Simulation summary

We ran DFT-r2SCAN on LaPt2Al2 (P4/nmm) and found that its total DOS at the Fermi energy calculated with SOC is 0.68 per eV per atom and its E_coh (SOC) is 5.45 eV per atom. When Ni3PtTe8 (C2/m) is calculated with r²SCAN+rVV10, the total DOS at the Fermi energy calculated with SOC is 0.53 per eV per atom. When MgPt7Ge2 (I4/mmm) is calculated with DFT-r2SCAN, the total DOS at the Fermi energy calculated with SOC is 0.52 per eV per atom. When SrRhPdSn2 (P4/nmm) is calculated with DFT-r2SCAN, the total DOS at the Fermi energy calculated with SOC is 0.39 per eV per atom. When BiCu2O3 (C2/m) is calculated with r²SCAN+U, the total DOS at the Fermi energy calculated with SOC is 0.04 per eV per atom. We ran r²SCAN+rVV10 on Ca2AuSb (P4/mmm) and found that its total DOS at the Fermi energy calculated with SOC is 0.28 per eV per atom. We ran DFT-r2SCAN on PdPt3Ge4 (Pm) and found that its total DOS at the Fermi energy calculated with SOC is 0.26 per eV per atom. We ran DFT-r2SCAN on Ca2ZrIr3 (P63/mmc) and found that its total DOS at the Fermi energy calculated with SOC is 0.81 per eV per atom and its E_coh (SOC) is 5.45 eV per atom. When TiTaNb (P3m1) is calculated with DFT-r2SCAN, the total DOS at the Fermi energy calculated with SOC is 1.24 per eV per atom and the E_coh (SOC) is 6.14 eV per atom. When Hf5Al3C (P63/mcm) is calculated with DFT-r2SCAN, the total DOS at the Fermi energy calculated with SOC is 0.67 per eV per atom and the E_coh (SOC) is 5.92 eV per atom.